DFT results

LDA run on ThGa (Cmcm) finished: volume of the conventional unit cell = 193.6 Å³, number of atoms in the cell = 8
HSEsol+SOC run on trigonal Ni₂TaLaGe₂ (P3̄m1) finished: volume of the conventional unit cell (6 atoms) = 102.9 Å³, volume per atom = 17.15 Å³
r2SCAN+D3(BJ) run on trigonal Cd₆S₂SeTe₃ (P3m1) finished: volume of the conventional unit cell = 361.9 Å³, number of atoms in the cell = 12
r²SCAN run on rhombohedral Ti₅CN₃ (R3m) finished: volume of the conventional unit cell (hexagonal axes, 27 atoms) = 287.6 Å³
PBE+D3(BJ) run on tetragonal InBN₂ (P4̄m2) finished: volume of the conventional unit cell = 39.83 Å³, number of atoms in the cell = 4, volume per atom = 9.958 Å³
PBE+U run on tetragonal Zn₂Ni₄K₂O₇ (P4₂/mnm) finished: volume of the conventional unit cell (30 atoms) = 373.8 Å³
PET-MAD-S 1.6 (machine-learned potential) run on hexagonal IrGe (P6₃/mmc) finished: volume of the conventional unit cell = 64.65 Å³, number of formula units Z = 2
r²SCAN run on double perovskite TaLa₂LiO₆ finished: volume of the conventional unit cell (20 atoms) = 258.6 Å³
r²SCAN run on hexagonal Sn₂Hf₂C (P6₃/mmc) finished: volume of the conventional unit cell = 191.9 Å³, number of atoms in the cell = 10
r2SCAN+U+rVV10 run on triclinic CrCu₂Cl₆ (P1̄) finished: volume of the conventional unit cell = 184.6 Å³, number of atoms in the cell = 9, volume per atom = 20.51 Å³
HSE06 run on orthorhombic SnSr₂S₄ (Ama2) finished: volume of the conventional unit cell (Z = 4) = 767.2 Å³
HSE06 run on rhombohedral PtFeMg₂O₆ (R3) finished: volume of the conventional unit cell (hexagonal axes, 30 atoms) = 309.0 Å³, volume per atom = 10.30 Å³
PET-MAD-S 1.6 (machine-learned potential) run on rhombohedral ordered InP₀.₄As₀.₆ (R3m) finished: volume of the conventional unit cell (hexagonal axes) = 819.4 Å³, number of atoms in the cell = 30, volume per atom = 27.31 Å³
MACE-MPA-0 (machine-learned potential) run on trigonal Pb₃SiGe₄ (P3m1) finished: volume of the conventional unit cell (Z = 1) = 235.9 Å³
r²SCAN run on orthorhombic Al₂BiLaO₆ (Cmc2₁) finished: volume of the conventional unit cell (Z = 4) = 438.4 Å³
rVV10 run on TaVN (P-3m1) finished: volume of the conventional unit cell (Z = 2) = 74.24 Å³
MACE-MPA-0+D3(BJ) (machine-learned potential) run on rhombohedral InSc₂YN₄ (R3m) finished: volume of the conventional unit cell (hexagonal axes) = 296.7 Å³, number of atoms in the cell = 24, volume per atom = 12.36 Å³
r²SCAN run on orthorhombic MoVP₂ (Imm2) finished: volume of the conventional unit cell (8 atoms) = 110.6 Å³, volume per atom = 13.82 Å³
r2SCAN+rVV10 run on tetragonal ordered CsI₀.₂₅Br₀.₇₅ (P4/mmm) finished: volume of the conventional unit cell = 325.8 Å³, number of atoms in the cell = 8
vdW-DF-cx run on vacancy-ordered double perovskite SnCs₂I₆ finished: volume of the conventional unit cell (36 atoms) = 1543 Å³
r2SCAN+U+rVV10 run on trigonal VNbCl₆ (P3̄1m) finished: volume of the conventional unit cell (Z = 1) = 195.8 Å³
r²SCAN run on half-Heusler PdMgSb finished: volume of the conventional unit cell = 249.5 Å³, number of formula units Z = 4
r²SCAN run on Zr3Ti2Au3 (P63/mcm) finished: volume of the conventional unit cell (Z = 2) = 308.2 Å³
PET-MAD-S 1.6+D3(BJ) (machine-learned potential) run on Al5N2P3 (R3m) finished: volume of the conventional unit cell (hexagonal axes, 30 atoms) = 475.4 Å³